| Formula | Space group | Method | Remark | Result |
|---|---|---|---|---|
| Sc6Pd6CuAl16 | Immm, no. 71 | DFT-r2SCAN | the magnetic order is undecided | site magnetic moment (max.) 0.26 μ_B; volume magnetization μ0M 0.08 T; magnitude of the spin polarization at the Fermi level 16 %; magnetic energy difference ΔE = E_other − EFM (lowest-energy other order) 0.0 meV per magnetic atom |
| ZrCo4Cd | F-43m, no. 216 | DFT-r2SCAN | - | site magnetic moment (max.) 1.76 μ_B; volume magnetization μ0M 0.83 T; magnitude of the spin polarization at the Fermi level 67 %; magnetic energy difference ΔE = E_other − EFM (lowest-energy other order) 44.7 meV per magnetic atom |
| CaLaFeMoO6 | P21, no. 4 | r2SCAN+U | - | site magnetic moment (max.) 3.92 μ_B; volume magnetization μ0M 0.29 T; magnetic energy difference ΔE = E_other − EFM (lowest-energy other order) -105 meV per magnetic atom |
| NdTiTe3 | Pnma, no. 62 | r2SCAN+rVV10 | 4f moments left out; the magnetic order is undecided | site magnetic moment (max.) 0.82 μ_B; volume magnetization μ0M 0.08 T; magnitude of the spin polarization at the Fermi level 59 %; magnetic energy difference ΔE = E_other − EFM (lowest-energy other order) 3 meV per magnetic atom |
| ScIr2O6 | P-31m | DFT-r2SCAN | - | site magnetic moment (max.) 0.62 μ_B; volume magnetization μ0M 0.00 T; magnitude of the spin polarization at the Fermi level 0.00 %; magnetic energy difference ΔE = E_other − EFM (lowest-energy other order) -15 meV per magnetic atom |
| SrCo2GeO6 | I4mm, no. 107 | r2SCAN+U | - | site magnetic moment (max.) 2.74 μ_B; volume magnetization μ0M 0.00 T; magnetic energy difference ΔE = E_other − EFM (lowest-energy other order) -173 meV per magnetic atom |
| Nd2Cu3O6 | C2/m, no. 12 | r2SCAN+U | 4f moments left out | site magnetic moment (max.) 0.61 μ_B; volume magnetization μ0M 0.00 T; magnetic energy difference ΔE = E_other − EFM (lowest-energy other order) -48 meV per magnetic atom |
| Fe3CoAl4 | P4/mmm, no. 123 | DFT-r2SCAN | - | site magnetic moment (max.) 2.19 μ_B; volume magnetization μ0M 0.12 T; magnitude of the spin polarization at the Fermi level 8 % |